At the PBE+SOC level, niningerite (MgS) shows a cell volume (8 atoms) of 142.5 Å³.
At the DFT (PBEsol) level, Ru2Mo3N5 in P-6m2 shows a unit cell volume (Z = 1) of 100.1 Å³.
According to hybrid DFT (HSE06), CdTe in P63/mmc has a volume of the conventional unit cell of 113.5 Å³ and a number of formula units Z of 2.
At the DFT (PBEsol) level, Fe7Pt3PdNi3 in P4mm shows a unit cell volume of 172.7 Å³ and a number of formula units Z of 1.
At the HISS level, LaAuO in P4/nmm shows a unit cell volume of 125.2 Å³ and a number of formula units Z of 2.
At the DFT (r2SCAN) level, Ta2Co2GeSi in Pmc21 shows a cell volume (12 atoms) of 160.9 Å³.
At the DFT (PBEsol) level, B1 GaP shows a unit cell volume (Z = 4) of 131.8 Å³ and a volume per atom of 16.48 Å³.
At the DFT (PBE) level, CsLaCdTe3 in Cmcm shows a cell volume V of 1005 Å³ and a number of formula units Z of 4.
According to PET-OMat-S (machine-learned potential), wolframite-type NiMoO4 in P2/c has a unit-cell volume (12 atoms) of 131.3 Å³.
At the DFT (PBE) level, delafossite CuInO2 in R-3m shows a unit cell volume (hexagonal axes) of 171.3 Å³, a number of formula units Z of 3 and a volume per atom of 14.28 Å³.
According to MS2, CsCl-type CsBr in Pm-3m has a cell volume V (Z = 1) of 80.70 Å³.
At the PET-OMAD-S (machine-learned potential) level, Al5P2AsSb2 in Imm2 shows a unit cell volume of 480.9 Å³ and a number of formula units Z of 2.
According to DFT (r2SCAN), ordered Zr0.5Ti0.5Pt3 in P4/mmm has a unit cell volume (8 atoms) of 125.4 Å³.
At the DFT (r2SCAN) level, Cs12Pb11BeBr24Cl12 in P1 shows a volume of the unit cell (60 atoms) of 2257 Å³ and a volume per atom of 37.61 Å³.
At the HSEsol+SOC level, ZrGaAl2 in P4/mmm shows a volume of the conventional unit cell (4 atoms) of 66.57 Å³.
At the DFT (PBE) level, DyRhIn in P-62m shows a cell volume (Z = 3) of 192.6 Å³ and a volume per atom of 21.40 Å³.
At the DFT (PBEsol) level, AuCu3 in P63/mmc shows a cell volume (Z = 2) of 102.4 Å³ and a volume per atom of 12.79 Å³.
At the DFT (r2SCAN) level, Ti2GaSi in P21/c shows a cell volume (Z = 8) of 493.1 Å³ and a volume per atom of 15.41 Å³.
At the GFN1-xTB (tight binding) level, SnGe7C4 in P3m1 shows a volume of the conventional unit cell of 197.8 Å³ and a number of formula units Z of 1.
At the r2SCAN+D3(BJ) level, O in Cmme shows a unit cell volume (8 atoms) of 94.33 Å³ and a volume per atom of 11.79 Å³.
At the SCAN level, Sn3Zn3Se5Te in P3m1 shows a unit cell volume of 358.7 Å³, a number of atoms in the cell of 12 and a volume per atom of 29.89 Å³.
At the DFT (PBEsol) level, YB4 in P4/mbm shows a volume of the conventional unit cell (20 atoms) of 199.1 Å³.
At the PET-OMAD-S (machine-learned potential) level, PbClBr in Pnma shows a cell volume V (Z = 4) of 319.5 Å³ and a volume per atom of 26.63 Å³.
According to DFT (PBEsol), Ru2Rh2Co3 in Cm has a volume of the unit cell of 173.3 Å³ and a number of formula units Z of 2.
According to r2SCAN+rVV10, W2Se3Te in Imm2 has a conventional cell volume of 528.7 Å³ and a number of formula units Z of 4.
According to TM, Zn2C in P63/mmc has a cell volume V (6 atoms) of 82.02 Å³ and a volume per atom of 13.67 Å³.
At the DFT (r2SCAN) level, GaGe3 in Fm-3m shows a cell volume V (16 atoms) of 295.6 Å³.
According to DFT (r2SCAN), Mn2Co4Ga2C in I4/mmm has a volume of the unit cell of 202.3 Å³ and a number of atoms in the cell of 18.
At the DFT (PBEsol) level, MnFePd6 in Fm-3m shows a unit cell volume of 454.7 Å³ and a number of atoms in the cell of 32.
At the DFT (r2SCAN) level, La2Pd3Cu2 in Cmcm shows a unit cell volume (28 atoms) of 567.0 Å³ and a volume per atom of 20.25 Å³.
According to r2SCANh+SOC, PbZrP2O8 in P-3m1 has a unit cell volume (Z = 1) of 170.0 Å³.
According to PBE+D3(BJ), AgF2 in P21/c has a volume of the conventional unit cell (6 atoms) of 92.07 Å³.